1. L21 Ni2TaAl: HSE06+D3 volume 13 Å³ per atom
2. cubic BiIrS (P213), Cl-on-S substitution: r²SCAN with HSE06 band edges (remark: further charges may be stable) transition level above valence band (+1/0) 1.39 eV, transition level below conduction band (+1/0) 0.01 eV
3. orthorhombic Ni3CuAl4 (Pmmm), Ge-on-Al substitution (next to 8 Ni), site fraction 1/16: r²SCAN+SOC substitution energy 1.3 eV
4. Cu2CoSnS4 (I-42m): r²SCAN electron mass (in the ab plane) 1.2 m_e, electron mass (along c) 9.4 m_e
5. Ge9Si5 (Imm2), B substituting for Ge (site 1 of 9), 1 in 18: r²SCAN (remark: doubtful: it includes the strain energy of another functional's geometry) substitution energy 1.0 eV
6. trigonal Ti2CN4 (P-3m1): HSE06 mean electron mass 0.99 electron masses
7. monoclinic CoCrSe4 (C2/m): r²SCAN+rVV10 energy of formation -0.4 eV per atom
8. orthorhombic La4NiAl3 (Pmm2): r²SCAN+rVV10 volume 27 Å³ per atom